rock-salt ZrN (space group Fm-3m) | phonons alone in PBEsol, at 300 K | electron mean free path at room temperature: 6.2 nm
cubic BaNbO3 | phonons alone in PBEsol, at 300 K | electron mean free path at room temperature: 18.4 nm